Computed values

Task: estimate the r2SCAN result for CsPS3 (Immm).
Answer: net magnetic moment 0.0 μB/atom

Q: What does r2SCAN give for TlBrO3 (R3m)?
A: The density is 6.21 g/cm³, the energy above competing phases is 216 meV/atom and the cohesive energy is 2.61 eV/atom.

Task: estimate the PET-OMAD-S (machine-learned potential) result for Sc2Si (P6_3/mmc) (remark: without LO-TO splitting).
Answer: highest zone-center phonon frequency 321 cm-1

Task: estimate the DFT code (r2SCAN) result for a crystal of SnS with sodium doping of 10^18 per cm³, thermally annealed at 275 °C following 685 °C growth at anion share 1 under hydrogen at 10^−2.5 bar (remark: hydrogen from H2 or its compound with the anion, whichever gives it the lower chemical potential; in holes, at the solubility limit).
Answer: log10 of the doping limit per cm³ 20.72

Task: estimate the r2SCAN result for Ni5Ce (P6/mmm).
Answer: shear modulus 71.4 GPa and Young's modulus 187 GPa

Q: What does r2SCAN give for TaLi2NaO4 (C2/m)?
A: The formation energy is -2.6 eV/atom.

Q: What does r2SCAN+rVV10 give for FeMgCsSe3 (Cmcm)?
A: The density is 4.48 g/cm³, the energy above competing phases is 57 meV/atom and the cohesive energy is 3.69 eV/atom.

Q: What does r2SCAN+rVV10 give for LiNaTe (P-6m2)?
A: The computed band gap is 1.8 eV.

Task: estimate the PBEsol with the coupling to phonons result for ReNbSi (P-62m).
Answer: Sommerfeld coefficient γ 9.19 mJ/(mol K²)

Task: estimate the PBE result for fcc lanthanum.
Answer: bulk modulus 25 GPa
Experimentally, it has a bulk modulus of 23.1 GPa (fcc).

Task: estimate the r2SCAN result for BiNbTe4 (Imma) (-0.5% biaxial strain in the (010) plane).
Answer: energy relative to the unstrained cell 0.263 meV/atom and mean in-plane stress, positive in tension -0.215 GPa

Q: What does VASP (PBEsol with hybrid band edges) give for (Mg, In)-codoped c-GaN (N_Mg = 10^16.2 cm⁻³, N_In = 10^19 cm⁻³, T_growth = 1400 °C, anion share = 1)?
A: The acceptor level is 0.127 eV.